formula; space group; theory; harmonic lattice specific heat at T = 298 K at the r²SCAN+U level [J/(mol K)]
CeMgF6; R-3; r2SCAN+U, harmonic, at constant volume; 171.2
perovskite YTiO3; Pnma; r2SCAN+U, harmonic, at constant volume; 98.5
AlTiO3; Pnma, no. 62; r2SCAN+U, harmonic, at constant volume; 86.5
CaMnO2; R-3m, no. 166; harmonic phonons (r2SCAN+U, with PBE+U's Born charges); 84.4